Computed values

| Compound | Symmetry | System | Method | Remark | Result |
|---|---|---|---|---|---|
| Sr$_{3}$MgGe$_{2}$ | Ibam | T = 300 K | r²SCAN | - | lattice thermal conductivity (a) 1.6 W/(m K); lattice thermal conductivity (b) 1.6 W/(m K); lattice thermal conductivity (c) 1.6 W/(m K) |
| crystalline HfMo/a-HfO$_{2}$, interfacial oxygen 4.5 nm⁻² | - | - | r2SCAN with HSE06 band edges | a learned potential made the glass; doubtful | hole barrier 4.27 eV |